formula	symmetry	functional	result
Na2ZnH4	Pnma	r²SCAN	unit cell volume 345.5 Å³; number of atoms in the cell 28
BaPr2PdO5	P4/mbm	r²SCAN	unit cell volume (18 atoms) 276.3 Å³; volume per atom 15.35 Å³